Computed values

Al₃AuTa₂ in P6₃/mmc was studied in r2SCAN, where its cell volume V equals 189.1 Å³ and its number of formula units Z equals 2.
Within MACE-MPA-0 (machine-learned potential), Ga₂AgPd₂Sc in P-3m1 is found to have a cell volume V of 99.64 Å³ and a number of atoms in the cell of 6.